Calculated properties

compound & space group & theory & layer strain upon isolation from the bulk [%] & layer-to-layer distance in the crystal [Å] & shortest distance between atoms in adjacent layers [Å] \\
\hline
Rh2SbTe2 & P63/mmc, hexagonal & r2SCAN+rVV10 & -1.1 & 8.21 & 3.51 \\